Computed values

r²SCAN+rVV10 predicts that C26H18Br2Cl2CuN4O6S2 (P-1) has a formation energy per atom of -0.1 eV per atom.
RS-DDH gives Rb2TeCl4Br2 (I4/mmm) a calculated minimum direct energy gap of 4.234 eV.